First-principles data

crystal	space group	observed	theory	remark	result
Nb3S4	P63/m, no. 176	-	r2SCAN	-	frequency of the highest phonon mode 405 cm^-1; average phonon wavenumber 247 cm^-1; first-moment Debye temperature 474 K; largest phonon band gap 60 cm^-1; energy of zero-point lattice vibrations 45.9 meV/atom; c_v at 298 K 0.376 J/(g K)
HoPt2In	P63/mmc, no. 194	-	r2SCAN	-	frequency of the highest phonon mode 184 cm^-1; average phonon wavenumber 105 cm^-1; first-moment Debye temperature 201 K; largest phonon band gap 40 cm^-1; energy of zero-point lattice vibrations 19.4 meV/atom; c_v at 298 K 0.145 J/(g K)
tetragonal TlSe	I4/mcm, no. 140	-	r²SCAN+rVV10	may be too low, without LO-TO splitting	frequency of the highest phonon mode 197 cm^-1
Cr3RhN	Pm-3m, no. 221	-	r2SCAN	-	frequency of the highest phonon mode 695 cm^-1; average phonon wavenumber 278 cm^-1; first-moment Debye temperature 533 K; largest phonon band gap 167 cm^-1; energy of zero-point lattice vibrations 51.7 meV/atom; c_v at 298 K 0.382 J/(g K)
Fr4Br3Cl	Pm-3m	-	r²SCAN+rVV10	-	frequency of the highest phonon mode 113 cm^-1; highest LO phonon frequency at Γ 113 cm^-1; average phonon wavenumber 58 cm^-1; first-moment Debye temperature 111 K; largest phonon band gap 16 cm^-1; energy of zero-point lattice vibrations 10.7 meV/atom
orthorhombic As2O5	-	Debye temperature 240 K (calorimetric, Debye fit near T = 0.3 theta)	r2SCAN	-	frequency of the highest phonon mode 968 cm^-1; highest LO phonon frequency at Γ 968 cm^-1; average phonon wavenumber 452 cm^-1; first-moment Debye temperature 867 K; largest phonon band gap 67 cm^-1; energy of zero-point lattice vibrations 84.0 meV/atom
NaGe3P3	Pmc21, no. 26	-	r2SCAN	-	frequency of the highest phonon mode 400 cm^-1; average phonon wavenumber 219 cm^-1; first-moment Debye temperature 420 K; largest phonon band gap 72 cm^-1; energy of zero-point lattice vibrations 40.8 meV/atom; c_v at 298 K 0.468 J/(g K)
SrCd2P2	P-3m1, no. 164	-	r2SCAN	-	frequency of the highest phonon mode 296 cm^-1; highest LO phonon frequency at Γ 293 cm^-1; average phonon wavenumber 156 cm^-1; first-moment Debye temperature 300 K; largest phonon band gap 22 cm^-1; energy of zero-point lattice vibrations 29.1 meV/atom
rutile ZnF2	P42/mnm, no. 136	Debye temperature 280 K (effective value from Lamb-Mössbauer factor, 67Zn Mössbauer recoil-free fraction)	r2SCAN	-	frequency of the highest phonon mode 523 cm^-1; average phonon wavenumber 256 cm^-1; first-moment Debye temperature 491 K; largest phonon band gap 0 cm^-1; energy of zero-point lattice vibrations 47.6 meV/atom; c_v at 298 K 0.626 J/(g K)
RbBe2P3O10	C2/c, no. 15	-	r2SCAN	-	frequency of the highest phonon mode 1307 cm^-1; highest LO phonon frequency at Γ 1307 cm^-1; average phonon wavenumber 552 cm^-1; first-moment Debye temperature 1059 K; largest phonon band gap 58 cm^-1; energy of zero-point lattice vibrations 102.7 meV/atom